DFT results

When LaLuNi6Cu4 (P6/mmm) is calculated with PBEsol+DMFT, the γ is 26.20 mJ/(mol K²).

When YNbGe (I4/mmm) is calculated with PBEsol+DMFT, the γ is 10.770 mJ/(mol K²).

When FeMn (Pmma) is calculated with PBEsol+DMFT, the γ is 8.314 mJ/(mol K²).

We ran PBEsol+DMFT on W2CoPtNi2 (P4mm) and found that its γ is 23.058 mJ/(mol K²).

We ran PBEsol+DMFT on V3FeAl2C2 (P3m1) (under biaxial strain of +1% in the (0001) plane) and found that its γ is 62.904 mJ/(mol K²).

We ran PBEsol+DMFT on TaV2Ge6 (C222) (using the TaNb2Ge6 cell parameters) and found that its γ is 19.737 mJ/(mol K²).

We ran PBEsol+DMFT on Nb4O5 (P42/nmc) (+1.2% biaxial strain in the (100) plane) and found that its γ is 5.355 mJ/(mol K²).

When VReFe4 (F-43m) (+1% biaxial strain in the (001) plane) is calculated with PBEsol+DMFT, the γ is 56.922 mJ/(mol K²).

When TiSnSe2Te2 (P2/m) is calculated with PBEsol+DMFT, the γ is 6.936 mJ/(mol K²).

When ZrTi2Si6 (C222) is calculated with PBEsol+DMFT, the γ is 9.594 mJ/(mol K²).

When cubic Laves phase TiCo2 is calculated with PBEsol+DMFT, the γ is 15.177 mJ/(mol K²).

We ran PBEsol+DMFT on SrNiAuZn2 (Cmcm) and found that its γ is 6.720 mJ/(mol K²).

When ordered Sr0.5Ca0.5NbO3(100) surface (I-42m) (thickness t = 5.6 Å) is calculated with PBEsol+DMFT, the γ is 14.090 mJ/(mol K²).

When KRuO3 (Pm-3m) is calculated with PBEsol+DMFT, the γ is 13.670 mJ/(mol K²).

We ran PBEsol+DMFT on bismuth nickelate (BiNiO3) (Pm-3m) and found that its γ is 7.585 mJ/(mol K²).

When Ta4CrFe3 (I4/mmm) (I4/mmm ordered phase, 42% dissimilar pairs) is calculated with PBEsol+DMFT, the γ is 41.920 mJ/(mol K²).

When LaNi5Al2 (I4/mmm) is calculated with PBEsol+DMFT, the γ is 9.712 mJ/(mol K²).

We ran PBEsol+DMFT on Co2PdGeSi2 (P4/mmm) and found that its γ is 28.962 mJ/(mol K²).

When Ni3InAl2 (P4/mmm) is calculated with PBEsol+DMFT, the γ is 5.394 mJ/(mol K²).

When PdNiTe4 (P2/m) is calculated with PBEsol+DMFT, the γ is 7.050 mJ/(mol K²).

We ran PBEsol+DMFT on TiCo2Al2 (I4/mmm) (pressurized to 6 GPa) and found that its γ is 31.045 mJ/(mol K²).

When Mo2ZnC (P-6m2) is calculated with PBEsol+DMFT, the γ is 4.188 mJ/(mol K²).

When Sc2CoSi2 (P4/mbm) is calculated with PBEsol+DMFT, the γ is 10.715 mJ/(mol K²).

We ran PBEsol+DMFT on CaFeIrGe2 (F222) (I-4m2 ordering) and found that its γ is 26.205 mJ/(mol K²).

When VWTa2C4 (R-3m) is calculated with PBEsol+DMFT, the γ is 7.248 mJ/(mol K²).

We ran PBEsol+DMFT on Rb2PdPtO4 (Amm2) and found that its γ is 31.032 mJ/(mol K²).

When Ir3Co (P-6m2) is calculated with PBEsol+DMFT, the γ is 25.896 mJ/(mol K²).

When the (010) surface of Y2Fe2CSn2 (C2/m) (4.1 Å film) is calculated with PBEsol+DMFT, the γ is 21.728 mJ/(mol K²).

We ran PBEsol+DMFT on CaMn2P2 (I4/mmm) ((001) biaxial strain, ε∥ = +1%, ε⊥ = 0) and found that its γ is 45.125 mJ/(mol K²).

When ScHfIrCo (F-43m) (under biaxial strain of +1% in the (110) plane) is calculated with PBEsol+DMFT, the γ is 14.756 mJ/(mol K²).

When Ti6Al3CN2 (C2/m) (using the Hf6Al3CN2 cell parameters) is calculated with PBEsol+DMFT, the γ is 23.00 mJ/(mol K²).

When Mg4RhHg2Ag (R-3m) is calculated with PBEsol+DMFT, the γ is 6.816 mJ/(mol K²).